Computed values

Task: estimate the DFT (PBEsol) result for a neutral missing As atom (v_As) (site 2 of 2) in Sc8GeAs5 [I-4, No. 82] (periodic cell with 28 atoms).
Answer: DOS within ~0.4 eV of EF 0.943 states/eV per atom